Compound, Symmetry, Method, Result
Sn2HfZrS6, No. 26, DFT (r2SCAN), unit cell volume 494.9 Å³; number of formula units Z 2
ZnCoS2, Pmc21, DFT (r2SCAN), unit cell volume 151.4 Å³; number of formula units Z 2
Rb2FeCl6, No. 139, DFT-PBE, unit cell volume (Z = 2) 518.0 Å³
Zr2S, No. 194, AM05, unit cell volume 118.5 Å³; number of formula units Z 2
Nb2WTiO8, No. 65, PET-OMAD-S (machine-learned potential), unit cell volume 269.7 Å³; number of atoms in the cell 24
CdSiPSb, R3m, DFT-PBEsol, "unit cell volume (hexagonal axes, 12 atoms) 302.2 Å³; volume per atom 25.18 Å³"
Mg4ZnSTe3Se, No. 1, SevenNet-l3i5 (machine-learned potential), unit cell volume (10 atoms) 295.8 Å³; volume per atom 29.58 Å³
MnFeIr2Co2In2, I222, DFT-PBEsol, unit cell volume 450.6 Å³; number of formula units Z 4
InPb, No. 187, DFT (r2SCAN), unit cell volume 58.08 Å³; number of formula units Z 1
BeIn2SiO6, P21/c, DFT (r2SCAN), unit cell volume (40 atoms) 432.8 Å³; volume per atom 10.82 Å³
Sc2OsPt, Fm-3m, r2SCAN+rVV10, unit cell volume (16 atoms) 267.2 Å³; volume per atom 16.70 Å³
YPd5Te, P4/mmm, PET-OMat-S (machine-learned potential), unit cell volume (Z = 1) 130.8 Å³; volume per atom 18.68 Å³
In3Ga2P3Sb2, Cm, DFT (r2SCAN), unit cell volume 534.2 Å³; number of atoms in the cell 20; volume per atom 26.71 Å³
TaGe, No. 198, DFT-PBEsol, unit cell volume 131.4 Å³; number of formula units Z 4; volume per atom 16.42 Å³
Ho6RuO12, No. 148, DFT (r2SCAN), "unit cell volume (hexagonal axes, 57 atoms) 751.3 Å³; volume per atom 13.18 Å³"
Ti2Te3, R-3m, rVV10, unit cell volume (hexagonal axes) 402.6 Å³; number of formula units Z 3
LaBiFe4O9, No. 26, r2SCAN+U, unit cell volume (30 atoms) 408.6 Å³
BaMo2As2, I4/mmm, DFT (r2SCAN), unit cell volume 222.7 Å³; number of formula units Z 2
YFeCo2, No. 166, DFT (r2SCAN), "unit cell volume (hexagonal axes, Z = 9) 537.1 Å³"
Sb2I2F11, No. 5, rev-vdW-DF2, unit cell volume (30 atoms) 544.4 Å³; volume per atom 18.15 Å³
Li3Al2, No. 166, r2SCAN+rVV10, unit cell volume (hexagonal axes) 241.5 Å³; number of atoms in the cell 15; volume per atom 16.10 Å³
Tl4BSe3Br, R3m, DFT (r2SCAN), unit cell volume (hexagonal axes) 845.6 Å³; number of atoms in the cell 27
CsBiSc2Se6, No. 8, HSE06+D3, unit cell volume 535.6 Å³; number of formula units Z 2; volume per atom 26.78 Å³
TiNbCN, No. 156, DFT-PBEsol, unit cell volume 42.03 Å³; number of atoms in the cell 4; volume per atom 10.51 Å³
InH2, P1, r2SCAN+rVV10, unit cell volume (6 atoms) 106.2 Å³
Cu4MnS4, No. 121, DFT (r2SCAN), unit cell volume (Z = 2) 302.9 Å³; volume per atom 16.83 Å³
Ba3Ge4Se, No. 62, DFT (r2SCAN), unit cell volume (Z = 4) 1034 Å³
BaPdAgZn, No. 160, MACE-MPA-0 (machine-learned potential), "unit cell volume (hexagonal axes, Z = 3) 307.1 Å³; volume per atom 25.59 Å³"
K2Ta3Se6, P-62m, DFT-PBE, unit cell volume 271.5 Å³; number of atoms in the cell 11
Cd4Se2STe, No. 6, Stillinger-Weber (force field), unit cell volume (8 atoms) 227.2 Å³; volume per atom 28.40 Å³
RbSbF6, No. 148, DFT (r2SCAN), unit cell volume (hexagonal axes) 565.6 Å³; number of formula units Z 3
K2SnNbO6, Fm-3m, PET-OMAD-S (machine-learned potential), unit cell volume 527.4 Å³; number of formula units Z 4